formula	symmetry	functional	result
HfS	I41md	PBEsol	volume of the conventional unit cell (Z = 4) 133.1 Å³
Mo4CuGeC2	P-6m2, hexagonal	PBEsol	volume of the unit cell 102.4 Å³; number of atoms in the cell 8; volume per atom 12.80 Å³
AsI3	P-31m	rev-vdW-DF2	volume of the unit cell 305.0 Å³; number of atoms in the cell 8
YInGaAlSb4	Pm, monoclinic	optPBE-vdW	cell volume V 280.0 Å³; number of formula units Z 1
ZnAl2S4	P-42m, tetragonal	PET-OMat-S (machine-learned potential)	unit cell volume 147.0 Å³; number of formula units Z 1; volume per atom 21.00 Å³
HfTaNi6	P-6m2, hexagonal	r²SCAN+rVV10	unit cell volume 97.32 Å³; number of formula units Z 1
Ba2Ti2O5	Pmmm	MACE-MPA-0 (machine-learned potential)	cell volume (Z = 1) 133.0 Å³
Sr2Cu3InO7	Pmmm, orthorhombic	r2SCAN	cell volume V (Z = 1) 158.2 Å³
Ta2V3W	R-3m, rhombohedral	HSE12s	volume of the unit cell (hexagonal axes) 275.5 Å³; number of atoms in the cell 18; volume per atom 15.31 Å³
V4O7	I-4	PBE	cell volume V (22 atoms) 301.4 Å³; volume per atom 13.70 Å³
CaAgSb	P63mc	LDA	cell volume (Z = 2) 138.2 Å³
SnGeSi6O16	C2/m, monoclinic	PBEsol	unit cell volume (48 atoms) 413.6 Å³; volume per atom 8.617 Å³